Computed values

crystal & space group & case & method & out-of-plane strain normal to (001) [%] \\
\hline
Si2GeSn & P-4m2 & -1% biaxial strain in the (001) plane & GGA-PBEsol & 0.812 \\
stannite-type copper manganese tin sulfide & - & -0.75% biaxial strain in the (001) plane & GGA-PBEsol & 1.019 \\
cristobalite-type boron arsenate & - & -3% biaxial strain in the (001) plane & GGA-PBEsol & 2.572 \\
SnSi5 & I-4m2 & -1.5% biaxial strain in the (001) plane & r²SCAN & 1.132 \\
Ba2ZrTiO6 & P4/mmm & +1% biaxial strain in the (001) plane & GGA-PBE & -0.616 \\
Al3P2Sb & I-4m2 & +1.6% biaxial strain in the (001) plane & GGA-PBEsol & -1.746 \\
anatase titanium dioxide & - & +0.75% biaxial strain in the (001) plane & GGA-PBEsol & -1.095 \\
γ-titanium aluminide & P4/mmm & +1.5% biaxial strain in the (001) plane & GGA-PBEsol & -1.742 \\
InAl2NAs2 & I-4m2 & -1% biaxial strain in the (001) plane & r²SCAN & 1.275 \\
argutite (germanium dioxide) & - & +1.5% biaxial strain in the (001) plane & GGA-PBE & -0.853 \\
Ge2Si & I4_1/amd & +3% biaxial strain in the (001) plane & GGA-PBEsol & -2.430 \\